DFT results

Task: estimate the r2SCAN result for tetragonal Pd6MgAs (No. 123).
Answer: energy above the hull (EAH) 111 meV atom⁻¹, atomisation energy per atom 4.00 eV atom⁻¹, total density of states (TDOS) at E_F 0.66 per eV per atom, bare electronic specific heat coefficient γ 12.40 mJ/(mol K²) and ρ 10.14 g/cm3

Q: What does r2SCAN give for rhombohedral Ir3ScSi7 (No. 167)?
A: The energy above the hull (EAH) is 0.0 meV atom⁻¹, the atomisation energy per atom is 5.99 eV atom⁻¹, the total density of states (TDOS) at E_F is 0.04 per eV per atom, the bare electronic specific heat coefficient γ is 1.0 mJ/(mol K²), the ρ is 8.36 g/cm3 and the heat of formation with spin-orbit effects included is -0.706 eV atom⁻¹.
Experiment gives it a density of 8.403 g/cm³ (from lattice constants, X-ray diffraction).

Q: What does r2SCAN give for cubic V6GeP (No. 200)?
A: The energy above the hull (EAH) is 13 meV atom⁻¹, the atomisation energy per atom is 4.96 eV atom⁻¹, the total density of states (TDOS) at E_F is 0.95 per eV per atom, the bare electronic specific heat coefficient γ is 17.92 mJ/(mol K²) and the ρ is 6.68 g/cm3.

Task: estimate the r²SCAN+rVV10 result for amorphous Sc-doped La2O3 (24 cation % Sc) (remark: a learned potential made the glass).
Answer: vibrational contribution to the entropy at 300 K 3.01 k_B per atom and ZPE 51.8 meV atom⁻¹